Calculated properties

Crystal & Space group & System & Method & Remark & Result & measured \\
\hline
monoclinic ZrO$_2$ & P2$_1$/c & - & HSE & - & ε$_∞$ 4.53; optical refractive index 2.13; Δn 0.085; below-gap reflectance 0.130; α$_{el}$ 4.57 Å³ per formula unit & refractive index 2.15 (monoclinic), size of the birefringence 0.07 (baddeleyite, greatest minus least index); ZrO2 (phase not stated): electronic permittivity 4.8 (from refractive index squared) \\
CaRuAl11 & C2/m & - & r²SCAN & - & second-order elastic constant C$_{11}$ 172 GPa; second-order elastic constant C$_{12}$ 54.8 GPa; second-order elastic constant C$_{13}$ 61.3 GPa; second-order elastic constant C$_{22}$ 179 GPa; second-order elastic constant C$_{23}$ 69.2 GPa; second-order elastic constant C$_{33}$ 134 GPa & - \\
AlGa$_2$P$_2$Sb & P3m1 & at 3 GPa & GGA-PBEsol & - & frequency of the lowest Γ-point optical mode (negative values denote imaginary frequencies) 46.03 cm⁻¹; direction-averaged lattice contribution to the thermal conductivity at room temperature 18.61 W m⁻¹ K⁻¹; lattice thermal conductivity perpendicular to the c axis at room temperature 21.93 W m⁻¹ K⁻¹; κ$_L$,c(300 K) 11.96 W m⁻¹ K⁻¹; directionally averaged lattice thermal conductivity at room temperature without isotope scattering 18.92 W m⁻¹ K⁻¹ & - \\
MnSr$_2$KBr$_8$ & P2/m & - & r²SCAN+U+rVV10 & - & electron effective mass perpendicular to the bc plane 7.4 m_0; electron effective mass along the b axis 43 m_0 & - \\
Zr3Al2 & P42/mnm & - & GGA-PBEsol & - & ρ 5.46 g/cc; formation energy with respect to competing phases 52 meV atom⁻¹; total DOS at the Fermi energy 1.04 per eV per atom & density 5.34 g/cm³ (X-ray density) \\
Na2TlInSe4 & I-4 & - & r²SCAN+rVV10 & - & n(Se 4p) per atom summed over filled states 4.7; VBM-referenced center of mass of the occupied Se 4p partial DOS -1.51 eV & - \\
PtAgO2 & P2/m & - & GGA-PBEsol & - & calculated bandgap energy 0.28 eV & - \\
GaTi$_3$O & Cmcm & - & r²SCAN & metallic, and in good metals electrons carry most of the heat & bulk/shear modulus ratio 2.06; longitudinal acoustic velocity 6.95 km s⁻¹; shear-wave speed c$_s$ 3.78 km s⁻¹; average sound velocity 4.21 km s⁻¹; Debye temperature 528 K; glass limit of κ$_{lat}$ 1.4 W m⁻¹ K⁻¹ & - \\